Calculated properties

rhombohedral YNi₂Ge (R3̄m, rhombohedral) | r2SCAN meta-GGA | Y 4d projected DOS at the Fermi level (states/eV per Y atom): 0.56 | Ni 3d projected DOS at the Fermi level (states/eV per Ni atom): 0.52 | Ge 4s projected DOS at the Fermi level (states/eV per Ge atom): 0.017 | Ge 4p projected DOS at the Fermi level (states/eV per Ge atom): 0.43
AuCuGa2O4 (P-6m2) | HSE06 hybrid DFT | lowest zone-center optical phonon frequency (negative if imaginary): 50.56 cm^-1
monoclinic La₆Ge₂SiTe₃ (C2/m, monoclinic) | r2SCAN+rVV10 | minimum lanthanum–germanium bond distance d_min: 3.08 Å | minimum lanthanum–silicon bond distance d_min: 3.08 Å | minimum lanthanum–tellurium bond distance d_min: 3.31 Å
hexagonal ordered W₀.₅Mo₀.₅Se₂ (P6̄m2, hexagonal), Se_Mo | HSE06 hybrid DFT (remark: further charges may be stable) | trap level Et − Ev (0/-): 0.72 eV | trap depth Ec − Et (0/-): 0.70 eV
YZn2Sn2 (P4/nmm) | r2SCAN meta-GGA | atomic volume: 22.6 Å³ per atom
orthorhombic Zr₆NiC₄ (Cmcm, orthorhombic) | r2SCAN meta-GGA | enthalpy of formation: -0.86 eV/atom
rhombohedral RbTmO₂ (R3̄m, rhombohedral), Rb_Tm | HSE06 hybrid DFT (remark: further charges may be stable; 4f levels left out) | trap level Et − Ev (-/2-): 1.23 eV | trap depth Ec − Et (-/2-): 3.93 eV
Se_Si at the TiSi(001)/Si(111) interface, 1.95 × 10¹⁴ atoms per square centimeter | r2SCAN meta-GGA (remark: the contact is strongly strained; a lone dopant may differ; an idealized interface; this method failed its lab check) | energy of segregation from the silicon interior to the interface: -1.91 eV | bulk-to-interface segregation energy ΔE_seg (TiSi bulk reference): -1.16 eV | partitioning energy (bulk TiSi minus bulk Si): -0.75 eV
tetragonal ordered CaSe₀.₇₅S₀.₂₅ (P4/mmm, tetragonal), electrons | HSE06 + SOC | S at carrier concentration 1e+18 cm⁻³ and T = 600 K: -579 uV/K | S at carrier concentration 1e+19 cm⁻³ and T = 600 K: -382 uV/K | S at carrier concentration 1e+20 cm⁻³ and T = 600 K: -193 uV/K | S at carrier concentration 1e+21 cm⁻³ and T = 600 K: -60 uV/K
orthorhombic lanthanum yttrium oxide (Ibca, orthorhombic), La 3d core level, reference: fcc lanthanum, in space group 225 | r2SCAN meta-GGA | initial-state contribution to the core-level shift: -4.14 eV
defect chalcopyrite ZnGa2Se4 (I-4) | r2SCAN meta-GGA | enthalpy of formation: -0.77 eV/atom
rutile germanium dioxide, shear strain of +3.6% between the [001] and [100] directions | HSE06 hybrid DFT | calculated energy gap: 3.81 eV; vs experimental value: unstrained GeO2 (rutile, P42/mnm): band gap 4.68 eV
(001) orthorhombic Au₆CuAl₂ surface (Fmmm, orthorhombic), film thickness 18.6 Å | vdW-DF3-opt1 | N(E) within ~0.2 eV of EF: 0.294 states/eV per atom
Pmmn Ag3Sn(001) on Fm-3m MgO(100) | r2SCAN+rVV10 (remark: this method failed a lab check: work of separation) | work of separation per unit area: 0.584 J/m^2
trigonal Ti₃AlC₂N₂ (P3m1, trigonal) | HSE06 hybrid DFT | N(E) within ~0.2 eV of EF: 0.247 states/eV per atom
cubic perovskite strontium metasilicate, Eu_Sr | r2SCAN with HSE06 band edges | number of unpaired electrons (q = +1): 6 | number of unpaired electrons (q = 0): 7